DFT results

Compound & Symmetry & Functional & Lattice vibrational entropy at 50 K [J/(mol K)] & Lattice vibrational entropy at 100 K [J/(mol K)] & Lattice vibrational entropy at 200 K [J/(mol K)] & Lattice vibrational entropy at 298 K [J/(mol K)] & Lattice vibrational entropy at 600 K [J/(mol K)] & Lattice vibrational entropy at 1000 K [J/(mol K)] \\
\hline
Mg6MnS8 & Fm-3m & r²SCAN & 14 & 81 & 244 & 370 & 616 & 806 \\
tetragonal Al2BiAs & I-42d & r2SCAN+rVV10 & 19.2 & 47.6 & 94.8 & 129.2 & 195.2 & 245.2 \\
hexagonal MgCrN2 & P63/mmc & r²SCAN & 0.4 & 4.0 & 22.4 & 44.4 & 99.6 & 147.2 \\
trigonal Mg2Ga2Se2S3 & P-3m1 & r2SCAN+rVV10 & 22.5 & 79.2 & 186.3 & 263.7 & 413.1 & 525.6 \\